DFT results

With GGA-PBEsol, we obtain for KFeF3 (space group Pm-3m) a cell volume V of 68.56 Å³ and a number of atoms in the cell of 5.

With r²SCAN, we obtain for Mg3Au2Zn7 (space group R-3m, No. 166) a cell volume V (hexagonal axes, 36 atoms) of 591.8 Å³.

With SG4, we obtain for HfAuZn4 (space group F-43m, No. 216) a cell volume V (Z = 4) of 369.8 Å³.

Calculations on titanium dibromide (space group Fm-3m, No. 225) with GGA-PBE yield a cell volume V (Z = 4) of 296.7 Å³.